1. CsHgBr3 (space group P3_121, no. 152): r2SCAN+rVV10 energy above the hull (EAH) 0.0 meV/atom, cohesive energy 2.38 eV/atom, theoretical density 5.30 g/cm³, SOC-corrected formation energy -1.183 eV/atom
2. ordered Rb0.5K0.5H (space group R-3m, no. 166): DFT (r2SCAN) energy above the hull (EAH) 4 meV/atom, cohesive energy 1.84 eV/atom, theoretical density 2.12 g/cm³
3. CaMn2O2(PO4)2 (space group Fddd, no. 70): r2SCAN+U energy above the hull (EAH) 90 meV/atom, theoretical density 3.91 g/cm³
4. C14H12BBrF4O2 (space group P-1, no. 2): r2SCAN+rVV10 energy above the hull (EAH) 224 meV/atom, cohesive energy 5.03 eV/atom, theoretical density 1.83 g/cm³
5. LuOsH5 (space group Cmcm, no. 63): DFT (r2SCAN) energy above the hull (EAH) 0.0 meV/atom, cohesive energy 3.90 eV/atom, theoretical density 10.58 g/cm³, SOC-corrected formation energy -0.444 eV/atom
6. Ba4N2HCl (space group R-3m, no. 166): r2SCAN+rVV10 energy above the hull (EAH) 11 meV/atom, cohesive energy 3.96 eV/atom, theoretical density 5.02 g/cm³
7. CaMg2MoN4 (space group Pmn2_1, no. 31): DFT (r2SCAN) energy above the hull (EAH) 1 meV/atom, cohesive energy 4.86 eV/atom, theoretical density 3.58 g/cm³
8. Y4MnSe7 (space group Cm): r2SCAN+rVV10 energy above the hull (EAH) 22 meV/atom, cohesive energy 5.27 eV/atom, theoretical density 5.38 g/cm³
9. SiH2Br6 (space group C2/c, no. 15): r2SCAN+rVV10 energy above the hull (EAH) 13 meV/atom, cohesive energy 2.64 eV/atom, theoretical density 3.35 g/cm³
10. CuNiF4 (space group Cmmm, no. 65): r2SCAN+U energy above the hull (EAH) 18 meV/atom, theoretical density 4.93 g/cm³
11. Ba2RuO2Se2 (space group C2/m): DFT (r2SCAN) energy above the hull (EAH) 57 meV/atom, cohesive energy 4.92 eV/atom, theoretical density 6.04 g/cm³
12. Yb2ScTaO6 (space group P2_1/c, no. 14): DFT (r2SCAN) energy above the hull (EAH) 13 meV/atom, cohesive energy 6.79 eV/atom, theoretical density 9.11 g/cm³, SOC-corrected formation energy -3.476 eV/atom